First-principles data

* Co₃Pt₄Cu₅ (space group P3m1), -1.5% strain applied along the [11-20] axis: PET-OMat-S (machine-learned potential) volume 13.1 Å³/atom
* litidionite (KNaCuSi₄O₁₀): r²SCAN (remark: without LO-TO splitting) highest zone-center phonon 1147 cm-1
* amorphous Ge₄₀S₃₄Se₂₆: r2SCAN+rVV10 (remark: a learned potential made the glass) harmonic heat capacity (500 K) 0.399 J/(g K), harmonic heat capacity (600 K) 0.403 J/(g K)
* Mn2Te2Se (space group R-3m): r2SCAN + spin-orbit coupling orbital moments (spins along c, Se) 0.002 μB, orbital moments (spins along a, Se) 0.004 μB
* InAl₃AsSb₃ (space group Pm), v_Sb⁰ (next to 2 Al and 2 In), 32-atom supercell, referenced to the pure elements: LDA (remark: doubtful: it includes the strain energy of another functional's geometry) formation energy 2.49 eV
* Fe2Zn (space group Cmcm): r²SCAN (remark: metallic, and in good metals electrons carry most of the heat) bulk over shear modulus 2.46, longitudinal sound speed 5.34 km/s, transverse sound speed 2.74 km/s, mean sound speed 3.07 km/s, Debye temperature 398 K, minimum lattice thermal conductivity 1.1 W/(m K)
* ScTi₂Nb₃Mo₃Ga₃ (space group Cmm2): PET-OMAD-S (machine-learned potential) shear modulus (Hill average) 63.19 GPa, Young's modulus (Hill average) 165.9 GPa, highest zone-centre vibration of the computed cell 286.0 cm⁻¹, energy of mixing from TiNbMoGa and ScNbMoGa in the P4mm structure 7.720 meV/atom, Poisson's ratio (Hill average) 0.313, longitudinal speed of sound in a polycrystal 5.439 km/s
* hcp metallic silver (space group P6₃/mmc), +2.25% shear, axes [0001] and [11-20]: r²SCAN lowest optical phonon at the zone centre (negative if imaginary) 63.06 cm⁻¹
* aluminum orthophosphate (space group P-1): r²SCAN formation energy -2.84 eV/atom [observed: AlPO4 (phase not stated): formation enthalpy -1733.8 kJ/mol (single crystal, 298 K)]
* HfZr₂N (space group R-3m): r²SCAN bulk modulus 142 GPa
* TiV₂ (10-10) (space group P6₃/mmc), d_slab = 13.0 Å: SOGGA (remark: doubtful: it includes the strain energy of another functional's geometry) surface energy 2.33 J/m2
* cubic ScPd₃(111) on a hexagonal Cr₂AlC(0001) substrate: r2SCAN+rVV10 work of separation 4.59 J/m², shortest distance across 2.58 Å, contact potential 0.01 eV
* C₈H₁₀CuNS (space group R3): r2SCAN+rVV10 elastic constant (C15) 1.1 GPa
* Al₄GaAs₅ (space group I-4): LDA hole mass (harmonic mean over directions) 0.207 m_e
* SrMg₂S₃ (space group P-3m1), Sr_Mg: r2SCAN with HSE06 band edges zero phonon line (electron capture at charge +1) 3.37 eV, relaxation energy (electron capture at charge +1) 0.94 eV, mean phonon energy (electron capture at charge +1) 30 meV, lower bound on the Huang Rhys factor (electron capture at charge +1) 31.7, classical barrier to nonradiative capture (electron capture at charge +1) 1.55 eV, emission peak if radiative (electron capture at charge +1) 2.42 eV
* MgCoGaO₄ (space group P4₁22): r2SCAN + spin-orbit coupling valence spin splitting 6 meV, conduction spin splitting 0.00 meV